formula	symmetry	functional	result
Cs3Cu5O4	P2_1, no. 4	r²SCAN+U	unit-cell volume (Z = 2) 552.7 Å³
NbO2	Fm-3m, no. 225	r2SCAN meta-GGA	unit-cell volume 122.8 Å³; number of formula units Z 4; volume per atom 10.24 Å³
BaSrCu2Zn2	P-3m1, no. 164	PET-OMAD-S (machine-learned potential)	unit-cell volume 144.4 Å³; number of atoms in the cell 6
Ba2Sr4N3H3	C2/m, no. 12	r2SCAN meta-GGA	unit-cell volume 496.3 Å³; number of atoms in the cell 24